First-principles data

At the r²SCAN, harmonic, at constant volume level, HoVO3 in Pnma (element: O) shows a C_V(298 K) from r2SCAN harmonic phonons of 96.5 J/(mol K).
At the r²SCAN, harmonic, at constant volume level, Sr₂PbTiO₆ in P2₁/c shows a C_V(298 K) from r2SCAN harmonic phonons of 207 J/(mol K).
According to r²SCAN, harmonic, at constant volume, Th₂SnH₄ in I4/mcm has a C_V(298 K) from r2SCAN harmonic phonons of 105.0 J/(mol K).
At the r²SCAN, harmonic, at constant volume level, RbNaO in P4/nmm shows a C_V(298 K) from r2SCAN harmonic phonons of 69.3 J/(mol K).
According to r²SCAN+rVV10, harmonic, at constant volume, K₂Zn₃SnAs₄ in Cm has a C_V(298 K) from r2SCAN harmonic phonons of 239 J/(mol K).
According to r²SCAN+rVV10, harmonic, at constant volume, ZnAl₂GeN₄ in I4̄ (element: Ge) has a C_V(298 K) from r2SCAN harmonic phonons of 128.8 J/(mol K).
At the r²SCAN, harmonic, at constant volume level, RbKPdP2 in Cmcm (element: Rb) shows a C_V(298 K) from r2SCAN harmonic phonons of 116.5 J/(mol K).
At the r²SCAN, harmonic, at constant volume level, Cs₂W₃O₉(TeO₃) in P6₃ (element: Te) shows a C_V(298 K) from r2SCAN harmonic phonons of 344 J/(mol K).
At the r²SCAN, harmonic, at constant volume level, Ba₂GaSbO₆ in Fm3̄m (element: Sb) shows a C_V(298 K) from r2SCAN harmonic phonons of 205 J/(mol K).
At the r²SCAN, harmonic, at constant volume level, LuNiGa₄ in Cmcm (element: Ni) shows a C_V(298 K) from r2SCAN harmonic phonons of 142.8 J/(mol K).
According to r²SCAN, harmonic, at constant volume, KLiHfTe3 in Cmcm has a C_V(298 K) from r2SCAN harmonic phonons of 141.6 J/(mol K).
According to r²SCAN+rVV10, harmonic, at constant volume, Y(OH)₃ in P2₁ has a C_V(298 K) from r2SCAN harmonic phonons of 103.6 J/(mol K).
According to harmonic phonons (r²SCAN, with PBE+U's Born charges), VO in P6₃/mmc has a C_V(298 K) from r2SCAN harmonic phonons of 38.6 J/(mol K). In experiments on VO (Fm-3m), the heat capacity is 10.86 cal/(mol K) (298 K).
According to r²SCAN+rVV10, harmonic, at constant volume, CsBaSb in P6₃/mmc (element: Ba) has a C_V(298 K) from r2SCAN harmonic phonons of 74.1 J/(mol K).
At the r²SCAN, harmonic, at constant volume level, LiYZnN₂ in P3m1 (element: Zn) shows a C_V(298 K) from r2SCAN harmonic phonons of 97.5 J/(mol K).
According to r²SCAN+rVV10, harmonic, at constant volume, ZrTe in P6̄m2 (element: Te) has a C_V(298 K) from r2SCAN harmonic phonons of 47.4 J/(mol K).